compound & symmetry & functional & nearest-neighbour bond length d(Ir–Ge) [angstrom] & nearest-neighbour bond length d(Sr–Ge) [angstrom] & nearest-neighbour bond length d(Sr–Ir) [angstrom] \\
\hline
Sr₂IrGe & Amm2 & r2SCAN & 2.41 & 3.18 & 3.19 \\